Calculated properties

LuNb2AlC2 (P63/mmc)
functional: r2SCAN, for the best-conducting or the mean polarisation
remark: above a zero of ε1 at 0.97 eV that is too damped to count
lowest plasmon excitation energy (polarization-averaged or polarized along the best-conducting direction): 18.14 eV

Ca$_2$Pd (I4/mmm, no. 139), wavelength: 633, thickness: 10
functional: PBEsol, for the best-conducting or the mean polarisation
lowest plasmon excitation energy (polarization-averaged or polarized along the best-conducting direction): 2.54 eV

Li2CaMg2Cd5 (P4/mmm)
functional: r2SCAN, for the best-conducting or the mean polarisation
lowest plasmon excitation energy (polarization-averaged or polarized along the best-conducting direction): 8.81 eV

Na$_2$Li$_3$Hg$_2$Bi$_5$ (I4mm, no. 107)
functional: r2SCAN+rVV10, for the best-conducting or the mean polarisation
lowest plasmon excitation energy (polarization-averaged or polarized along the best-conducting direction): 11.51 eV